Calculated properties

orthorhombic LiInO2 (space group Cmmm, No. 65) was studied in DFT (PBE), where its volume of the conventional unit cell equals 219.5 Å³ and its number of atoms in the cell equals 16.
Within DFT (PBEsol), tetragonal La2IrIn8 (space group P4/mmm, No. 123) is found to have a volume of the conventional unit cell of 267.4 Å³ and a number of atoms in the cell of 11.